Calculated properties

When AlGaTeSe2 (space group Cm) is calculated with PET-MAD-S 1.6+D3(BJ) (machine-learned potential), the conventional cell volume (Z = 2) is 248.6 Å³.

We ran PBEsol on BaInO3 (space group Pm-3m) and found that its volume of the conventional unit cell is 73.84 Å³, its number of atoms in the cell is 5 and its volume per atom is 14.77 Å³.

When RbCl2 (space group I4/mmm) is calculated with r²SCAN+rVV10, the unit cell volume (12 atoms) is 397.9 Å³ and the volume per atom is 33.16 Å³.

We ran rev-vdW-DF2 on Cd6ZnS7 (space group R3m) and found that its volume of the unit cell (hexagonal axes, Z = 3) is 1053 Å³.